Ba₉Sc₂Si₆O₂₄ (R3̄); DFT-r2SCAN; static dielectric constant 15.2
ScNbO₄ (Pnc2); DFT-r2SCAN; static dielectric constant 25.2
defect chalcopyrite CdAl₂Se₄ (I4̄); r2SCAN and r2SCAN+rVV10; static dielectric constant 8.4
TaVO₅ (P4/n); DFT-r2SCAN; static dielectric constant 22.7
RbKPo (I4̄m2); DFT-PBEsol; static dielectric constant 6.4
TiV₃O₈ (Cc); r2SCAN+U and HSE06; static dielectric constant 18.7
irarsite (IrAsS) (P2₁3); DFT-PBEsol; static dielectric constant 19.4
KBe₂BO₃F₂ (R32), -2.25% biaxial strain in (101̄0), no Poisson relaxation; DFT-r2SCAN; static dielectric constant 4.9